Calculated properties

r2SCAN+rVV10 predicts that Y3Se in R-3m has a shear modulus of elasticity of 33.1 GPa, a Young's modulus of 82.6 GPa, a Poisson ratio (ν) of 0.25, a density ρ of 4.83 g/cm³, a B of 54.0 GPa and a Ranganathan–Ostoja-Starzewski anisotropy index of 1.3.
DFT-r2SCAN predicts that hexagonal NbIr3 in P63/mmc, hexagonal has a shear modulus of elasticity of 200 GPa, a Young's modulus of 502 GPa, a Poisson ratio (ν) of 0.25, a density ρ of 18.8 g/cm³, a B of 338 GPa and a Ranganathan–Ostoja-Starzewski anisotropy index of 0.09. Measurements on NbIr3 (L12, Pm-3m) find a density of 18.8 g/cm³.
DFT-r2SCAN gives rhombohedral La3Pd8Ag in R3m, rhombohedral a shear modulus of elasticity of 33.3 GPa, a Young's modulus of 90.7 GPa, a Poisson ratio (ν) of 0.36, a density ρ of 9.87 g/cm³, a B of 109 GPa and a Ranganathan–Ostoja-Starzewski anisotropy index of 0.53.
DFT-r2SCAN gives κ-Hf9W4Co a shear modulus of elasticity of 61 GPa and a Young's modulus of 161 GPa.